Calculated properties

formula & symmetry & system & method & remark & result \\
\hline
SrCaSe2 & P4/nmm & interstitial H, in the growth that favours it most & r2SCAN+rVV10 with HSE06 band edges & - & formation energy with Fermi level at valence band top (charge +1) 0.51 eV; formation energy with Fermi level at valence band top (charge 0) 2.56 eV; formation energy with Fermi level at valence band top (charge -1) 3.75 eV \\
4H-CSi & - & titanium interstitial (Ti$_\text{i}$), defect formation energy minimized over growth conditions & r2SCAN with HSE06 band edges & - & formation energy with Fermi level at valence band top (charge +4) 2.91 eV; formation energy with Fermi level at valence band top (charge +3) 3.36 eV; formation energy with Fermi level at valence band top (charge +2) 4.22 eV; formation energy with Fermi level at valence band top (charge +1) 6.18 eV; formation energy with Fermi level at valence band top (charge 0) 9.01 eV; formation energy with Fermi level at valence band top (charge -1) 12.16 eV \\
Ag2In2SeS3 & C2 & S vacancy, site 2b at 0 0.25 0.5, in the growth that favours it most & r2SCAN+rVV10 with HSE06 band edges & further charges may be stable & formation energy with Fermi level at valence band top (charge +2) 0.98 eV; formation energy with Fermi level at valence band top (charge 0) 1.37 eV; formation energy with Fermi level at valence band top (charge -1) 2.88 eV; formation energy with Fermi level at valence band top (charge -2) 4.67 eV \\
magnesium mercury zinc selenide Mg$_{2}$HgZnSe$_{4}$ & I-42m, no. 121 & lithium dopant on a magnesium site (Li$_\text{Mg}$), defect formation energy minimized over growth conditions & r2SCAN+rVV10 with HSE06 band edges & - & formation energy with Fermi level at valence band top (charge +1) 0.79 eV; formation energy with Fermi level at valence band top (charge 0) 0.97 eV; formation energy with Fermi level at valence band top (charge -1) 1.42 eV \\
Ag$_{2}$BiSbSe$_{4}$ & Imma, no. 74 & strontium dopant on a silver site (Sr$_\text{Ag}$), 4a position (0, 0, 0), optimal growth conditions for forming this defect & r2SCAN with HSE06 band edges & further charges may be stable & formation energy with Fermi level at valence band top (charge +1) 0.21 eV; formation energy with Fermi level at valence band top (charge 0) 0.87 eV \\
Sn2O(SO4) & P-421c & O vacancy, site 8e at 0.16 0.72 0.01, in the growth that favours it most & r2SCAN with HSE06 band edges & further charges may be stable; From another starting structure this defect rearranged the whole cell, so a lower form exists, its energies are upper limits, and its levels may be wrong & formation energy with Fermi level at valence band top (charge +1) 0.41 eV; formation energy with Fermi level at valence band top (charge 0) 0.95 eV \\
Al$_{3}$BC$_{3}$ & P6$_{3}$cm, no. 185 & aluminum on the boron site (Al$_\text{B}$), growth environment in which the defect forms most readily, lattice site 4b (1/3, 2/3, 0.26) & r2SCAN with HSE06 band edges & further charges may be stable & formation energy with Fermi level at valence band top (charge 0) 1.91 eV; formation energy with Fermi level at valence band top (charge -1) 4.07 eV; formation energy with Fermi level at valence band top (charge -2) 6.14 eV; formation energy with Fermi level at valence band top (charge -3) 9.09 eV; formation energy with Fermi level at valence band top (charge -4) 12.05 eV \\
barium bismuth indium selenide Ba$_{2}$BiInSe$_{5}$ & Cmc2$_{1}$, no. 36 & lanthanum dopant on a barium site (La$_\text{Ba}$), 4a position (0, 0.11, 0), optimal growth conditions for forming this defect & r2SCAN+rVV10 with HSE06 band edges & - & formation energy with Fermi level at valence band top (charge +1) -1.08 eV; formation energy with Fermi level at valence band top (charge 0) 0.69 eV \\
GeLi$_{2}$O$_{3}$ & Cmc2$_{1}$, no. 36 & carbon dopant on an oxygen site (C$_\text{O}$), 4a position (0, 0.37, 0.86), optimal growth conditions for forming this defect & r2SCAN with HSE06 band edges & further charges may be stable & formation energy with Fermi level at valence band top (charge 0) 4.58 eV; formation energy with Fermi level at valence band top (charge -1) 7.60 eV; formation energy with Fermi level at valence band top (charge -2) 12.57 eV \\
yttrium silver telluride YAgTe$_{2}$ & P-42$_{1}$m, no. 113 & vacancy on the tellurium sublattice (V$_\text{Te}$), defect formation energy minimized over growth conditions & r2SCAN+rVV10 with HSE06 band edges & - & formation energy with Fermi level at valence band top (charge +2) 1.80 eV; formation energy with Fermi level at valence band top (charge +1) 2.80 eV; formation energy with Fermi level at valence band top (charge 0) 2.90 eV \\
calcium zinc oxide Ca$_{2}$ZnO$_{3}$ & Cmc2$_{1}$, no. 36 & hydrogen interstitial (H$_\text{i}$), defect formation energy minimized over growth conditions & r2SCAN with HSE06 band edges & - & formation energy with Fermi level at valence band top (charge +1) -1.66 eV; formation energy with Fermi level at valence band top (charge -1) 4.88 eV \\
BFN$_{2}$Sr$_{2}$ & Pnma, no. 62 & vacancy on the strontium sublattice (V$_\text{Sr}$), Wyckoff 4c, x = 0.18, y = 0.25, z = 0.52, in the chemical potential limit that most favors the defect & r2SCAN with HSE06 band edges & further charges may be stable & formation energy with Fermi level at valence band top (charge +2) 5.52 eV; formation energy with Fermi level at valence band top (charge -1) 5.70 eV; formation energy with Fermi level at valence band top (charge -2) 6.96 eV \\
Ba2InSbO6 & Fm-3m & interstitial H, in the growth that favours it most & r2SCAN with HSE06 band edges & - & formation energy with Fermi level at valence band top (charge +1) -1.31 eV \\
GeRhTe & Pbca, no. 61 & nitrogen dopant on a tellurium site (N$_\text{Te}$), defect formation energy minimized over growth conditions & r2SCAN with HSE06 band edges & - & formation energy with Fermi level at valence band top (charge +1) 5.02 eV; formation energy with Fermi level at valence band top (charge 0) 4.98 eV; formation energy with Fermi level at valence band top (charge -1) 5.25 eV \\
Mg2TeSe & Cm & Al on Mg's site, site 2a at 0.23 0 0.74, in the growth that favours it most & r2SCAN+rVV10 with HSE06 band edges & - & formation energy with Fermi level at valence band top (charge +1) -1.55 eV; formation energy with Fermi level at valence band top (charge -1) 4.00 eV \\
LaO$_{12}$Sb$_{5}$ & R-3m, no. 166 & vacancy on the antimony sublattice (V$_\text{Sb}$), Wyckoff 6c, x = 0, y = 0, z = 0.35, in the chemical potential limit that most favors the defect & r2SCAN with HSE06 band edges & - & formation energy with Fermi level at valence band top (charge +2) 3.37 eV; formation energy with Fermi level at valence band top (charge +1) 3.83 eV; formation energy with Fermi level at valence band top (charge 0) 4.95 eV; formation energy with Fermi level at valence band top (charge -1) 7.37 eV; formation energy with Fermi level at valence band top (charge -2) 9.91 eV; formation energy with Fermi level at valence band top (charge -3) 11.84 eV \\
Bi4V2O11 & P-1 & interstitial V, in the growth that favours it most & r2SCAN with HSE06 band edges & further charges may be stable & formation energy with Fermi level at valence band top (charge +5) -6.58 eV; formation energy with Fermi level at valence band top (charge +4) -4.42 eV; formation energy with Fermi level at valence band top (charge +3) -2.14 eV; formation energy with Fermi level at valence band top (charge +1) 2.35 eV \\
AlO$_{4}$SiTl & Pnma, no. 62 & titanium dopant on an aluminum site (Ti$_\text{Al}$), defect formation energy minimized over growth conditions & r2SCAN with HSE06 band edges & further charges may be stable & formation energy with Fermi level at valence band top (charge +1) -2.68 eV \\
GeO$_{6}$S$_{2}$ & P2$_{1}$/c, no. 14 & vacancy on the oxygen sublattice (V$_\text{O}$), Wyck. 4e, frac. coords 0.28 0.17 0.97, defect's lowest-energy growth limit & r2SCAN with HSE06 band edges & - & formation energy with Fermi level at valence band top (charge +2) -1.54 eV; formation energy with Fermi level at valence band top (charge +1) -0.40 eV; formation energy with Fermi level at valence band top (charge 0) 1.85 eV; formation energy with Fermi level at valence band top (charge -1) 5.86 eV; formation energy with Fermi level at valence band top (charge -2) 10.16 eV \\
molybdenum oxide MoO$_{3}$ & P6$_{3}$/m, no. 176 & chlorine dopant on an oxygen site (Cl$_\text{O}$), 6h site at (0.01, 0.28, 0.25), in equilibrium with the host's decomposition products & r2SCAN with HSE06 band edges & further charges may be stable & formation energy with Fermi level at valence band top (charge +1) -0.58 eV; formation energy with Fermi level at valence band top (charge 0) 2.22 eV \\
CdCu$_{2}$GeSSe$_{3}$ & Cm, no. 8 & holmium dopant on a cadmium site (Ho$_\text{Cd}$), defect formation energy minimized over growth conditions & r2SCAN with HSE06 band edges & - & formation energy with Fermi level at valence band top (charge +1) 0.79 eV; formation energy with Fermi level at valence band top (charge 0) 1.80 eV; formation energy with Fermi level at valence band top (charge -1) 3.44 eV \\
B$_{2}$CaGeO$_{6}$ & R-3, no. 148 & beryllium dopant on a boron site (Be$_\text{B}$), defect formation energy minimized over growth conditions & r2SCAN with HSE06 band edges & further charges may be stable & formation energy with Fermi level at valence band top (charge +2) 1.17 eV; formation energy with Fermi level at valence band top (charge +1) 1.83 eV; formation energy with Fermi level at valence band top (charge 0) 2.30 eV; formation energy with Fermi level at valence band top (charge -1) 4.33 eV \\
α-B$_{3}$LaO$_{6}$ & - & nitrogen dopant on an oxygen site (N$_\text{O}$), 8f site at (0.11, 0.11, 0.72), most favorable growth conditions for the defect & r2SCAN with HSE06 band edges & - & formation energy with Fermi level at valence band top (charge 0) 2.50 eV; formation energy with Fermi level at valence band top (charge -1) 5.10 eV \\
Sr2Ge2Se5 & P21/c & P on Se's site, site 4e at 0.1 0.09 0.94, in the growth that favours it most & r2SCAN+rVV10 with HSE06 band edges & - & formation energy with Fermi level at valence band top (charge +1) 0.04 eV; formation energy with Fermi level at valence band top (charge -1) 1.95 eV \\